Simulation summary

With TM, we obtain for TaIrCo$_{6}$ [P4/mmm, tetragonal] (remark: doubtful) a unit cell volume of 92.99 Å³ and a number of atoms in the cell of 8.
Calculations on Ca3Bi2O7 [Cmc21] with DFT-r2SCAN yield a cell volume V of 708.5 Å³, a number of formula units Z of 4 and a volume per atom of 14.76 Å³.
With DFT-PBEsol, we obtain for Mg$_{2}$AgInSe$_{4}$ [Cm, monoclinic] a cell volume V (16 atoms) of 426.3 Å³ and a volume per atom of 26.65 Å³.
Calculations on Y$_{2}$Mg$_{6}$S$_{9}$ [C2/m, monoclinic] with DFT-HSE06 yield a unit cell volume of 678.3 Å³ and a number of atoms in the cell of 34.
With MACE-MPA-0 (machine-learned potential), we obtain for Fe$_{3}$Co$_{2}$ [P$\bar{3}$m1, trigonal] a unit cell volume of 65.60 Å³ and a number of formula units Z of 1.
Calculations on V$_{2}$Mo [I4/mmm, tetragonal] with DFT-r2SCAN yield a unit cell volume (Z = 2) of 83.64 Å³ and a volume per atom of 13.94 Å³.
With DFT-r2SCAN, we obtain for LiMnAuAl [F$\bar{4}$3m, cubic] a unit cell volume of 236.5 Å³ and a number of atoms in the cell of 16.
With DFT-r2SCAN, we obtain for CoNi$_{3}$Al$_{3}$Si [R3, rhombohedral] a volume of the conventional unit cell (hexagonal axes, 24 atoms) of 278.9 Å³.